DFT-LDA gives MgPt2In [I4/mmm] a volume of the conventional unit cell of 127.5 Å³ and a number of atoms in the cell of 8.

GGA-PBEsol predicts that 3C-SiC [F-43m] has a unit cell volume of 83.82 Å³ and a number of atoms in the cell of 8.